Simulation summary

- Ag2MgSe4Si (#121): HSE unit cell volume 406.0 Å³, number of formula units Z 2
- K2LiYBi2 (Ibam): r2SCAN+rVV10 unit cell volume 865.4 Å³, number of formula units Z 4, volume per atom 36.06 Å³
- Co-Ni-Ir-Cu compound Co4Ni4IrCu3 (#164): r²SCAN unit cell volume (24 atoms) 268.8 Å³, volume per atom 11.20 Å³
- 2H-CuInO2 (P63/mmc): GGA-PBEsol unit cell volume 110.8 Å³, number of formula units Z 2
- Hg3Se4Te2Zn3 (#8): Stillinger-Weber (force field) unit cell volume (24 atoms) 653.5 Å³
- lithium platinum silicide Li2PtSi3 (#194): r²SCAN unit cell volume (12 atoms) 172.6 Å³, volume per atom 14.38 Å³
- hafnium ruthenium titanium oxide Hf2RuTiO8 (#21): GGA-PBEsol unit cell volume 305.2 Å³, number of atoms in the cell 24
- In (#194): GGA-PBE unit cell volume 108.6 Å³, number of atoms in the cell 4
- SSeW (#160): PET-OMat-S+D3(BJ) (machine-learned potential) unit cell volume (hexagonal axes, Z = 3) 168.1 Å³
- Al2As2In2PSb (#5): PET-OMAD-S (machine-learned potential) unit cell volume 416.8 Å³, number of atoms in the cell 16
- Ag2AsCr2S6 (#12): r²SCAN unit cell volume 450.8 Å³, number of formula units Z 2, volume per atom 20.49 Å³
- Mn-Ga compound MnGa2 (#123): DFT-LDA unit cell volume (3 atoms) 44.83 Å³
- cadmium zinc lead arsenide CdZnPb2As4 (#82): GGA-PBEsol unit cell volume 445.4 Å³, number of formula units Z 2, volume per atom 27.84 Å³
- Ta-Nb-W-Mo compound TaNbW2Mo2 (#38): GGA-PBEsol unit cell volume 193.3 Å³, number of atoms in the cell 12
- AlBIn2N4 (#6): PET-OMat-S (machine-learned potential) unit cell volume (8 atoms) 96.51 Å³
- Cd3MgSSe3 (#8): PET-MAD-S 1.6 (machine-learned potential) unit cell volume 435.8 Å³, number of formula units Z 2